| Crystal | Space group | Functional | Remark | Result |
|---|---|---|---|---|
| spinel CdFe2O4 | Fd-3m | HSE06 | - | unit cell volume 661.4 Å³; number of formula units Z 8; volume per atom 11.81 Å³ |
| hexagonal SrCuAs | P$\bar{6}$m2, hexagonal | HSE06 | - | volume of the conventional unit cell (Z = 1) 68.20 Å³ |
| tetragonal CaLaSe$_2$ | P4/mmm, tetragonal | GGA-PBEsol | - | volume of the conventional unit cell (Z = 1) 105.7 Å³; volume per atom 26.41 Å³ |
| cubic Ba$_3$Mg$_5$Ge$_4$ | P$\bar{4}$3m, cubic | r²SCAN | - | conventional cell volume (12 atoms) 360.1 Å³; volume per atom 30.00 Å³ |
| monoclinic NbWMo$_2$ | P2/m, monoclinic | GGA-PBE | - | volume of the unit cell (4 atoms) 65.51 Å³ |
| Heusler LuCu2In | Fm-3m | TM | - | unit cell volume (16 atoms) 267.7 Å³ |
| monoclinic WMoSSe$_3$ | P2$_1$/m, monoclinic | r2SCAN+D3(BJ) | - | cell volume 238.9 Å³; number of formula units Z 2 |
| cubic MgPt | P2$_1$3, cubic | PET-OMat-S (machine-learned potential) | - | unit cell volume 131.7 Å³; number of atoms in the cell 8 |
| trigonal MnHf$_2$Cl$_6$ | P$\bar{3}$m1, trigonal | r2SCAN+U | - | cell volume 200.3 Å³; number of atoms in the cell 9 |
| Mg4SSeTe2 | Amm2 | r2SCAN+SOC | - | unit-cell volume 460.7 Å³; number of formula units Z 2 |
| monoclinic La$_2$Cr$_2$C$_3$ | C2/m, monoclinic | GGA-PBEsol | - | unit cell volume (Z = 2) 206.2 Å³ |
| TiFeO3 | R3c | PET-OMat-S (machine-learned potential) | - | unit cell volume (hexagonal axes) 326.1 Å³; number of formula units Z 6 |
| hexagonal K$_2$Cu | P6/mmm, hexagonal | GGA-PBEsol | - | cell volume V (3 atoms) 103.3 Å³ |
| tetragonal Sm$_3$Mg$_2$In | P4/mmm, tetragonal | r²SCAN | - | unit cell volume (Z = 1) 170.3 Å³ |
| monoclinic AgTcCl$_6$ | C2/c, monoclinic | r2SCAN+rVV10 | - | unit cell volume 720.3 Å³; number of formula units Z 4 |
| monoclinic Ba$_2$SnSe$_2$S$_2$ | P2$_1$/m, monoclinic | GGA-PBEsol | - | unit cell volume 425.4 Å³; number of atoms in the cell 14 |
| MnP-type tungsten phosphide | - | r²SCAN | - | volume of the conventional unit cell (Z = 4) 116.3 Å³ |
| AsI3 | R-3 | GGA-PBE | it relaxed far from the starting structure | unit cell volume (hexagonal axes, 24 atoms) 1059 Å³ |
| HfCSe4 | C2/m | GGA-PBEsol | - | unit-cell volume (Z = 4) 578.1 Å³; volume per atom 24.09 Å³ |
| monoclinic Hf$_2$AlSiGe | Cm, monoclinic | SOGGA | - | cell volume V (10 atoms) 167.6 Å³ |
| trigonal lithium hexafluoroplumbate | P$\bar{3}$1m, trigonal | r2SCAN+rVV10 | - | conventional cell volume 110.9 Å³; number of atoms in the cell 9 |
| cubic AgCu$_2$Pb | F$\bar{4}$3m, cubic | LDA | - | cell volume 255.7 Å³; number of formula units Z 4 |
| hexagonal Na$_2$Zn$_2$GeSn | P$\bar{6}$m2, hexagonal | LDA | - | volume of the unit cell 116.1 Å³; number of formula units Z 1; volume per atom 19.36 Å³ |
| orthorhombic In$_2$AlAs$_3$ | Cmc2$_1$, orthorhombic | r2SCAN+rVV10 | - | unit cell volume 626.6 Å³; number of atoms in the cell 24 |